Simulation summary

Formula	Symmetry	Theory	Result
GeS2	P42/nmc	r2SCAN+rVV10	volume of the conventional unit cell 133.0 Å³; number of formula units Z 2
hexagonal MoFeB	P-62m	MACE-MPA-0 (machine-learned potential)	volume of the conventional unit cell 92.23 Å³; number of atoms in the cell 9; volume per atom 10.25 Å³
PdAlO2	R-3m	r2SCAN meta-GGA	volume of the conventional unit cell (hexagonal axes, Z = 3) 124.3 Å³; volume per atom 10.36 Å³
Y4P3Sb	Cmmm	HSE06 hybrid DFT	volume of the conventional unit cell 390.1 Å³; number of atoms in the cell 16
tetragonal SrYRu2Si2	P4mm	r2SCAN meta-GGA	volume of the conventional unit cell (6 atoms) 128.9 Å³
Co4RuAl	C2/m	r2SCAN meta-GGA	volume of the conventional unit cell (Z = 2) 136.3 Å³
monoclinic SnBrI3	P2_1	PET-OMAD-S+D3(BJ) (machine-learned potential)	volume of the conventional unit cell (Z = 2) 380.8 Å³; volume per atom 38.08 Å³
tetragonal ZrPbO4	I4_1md	DFT (PBEsol)	volume of the conventional unit cell 322.8 Å³; number of atoms in the cell 24